Computed values

Crystal; Symmetry; Case; Theory; Remark; Calculated smallest direct gap [eV]; experiment
monoclinic ordered Sn0.125Si0.875; Cm, monoclinic; +1.6% equibiaxial strain in (001), other strain components zero; evGW0@r²SCAN; -; 1.176; -
tetragonal ordered BaZr0.75Ti0.25O3; P4/mmm, tetragonal; -; r²SCAN; -; 2.438; -
CuAgIn2Se2Te2; P1; -; mBJ; -; 0.654; -
tetradymite-type Bi2Te2Se; -; +1.5% uniaxial strain parallel to [1-100]; LDA (VWN); doubtful: the gap is so narrow that the bands may be crossed or inverted; 0.092; Bi2Te2Se (R-3m): band gap = 0.3 eV (n-type)